composition, source, bulk modulus [GPa]
"GeO2 (P3121, α-quartz)", measured, 39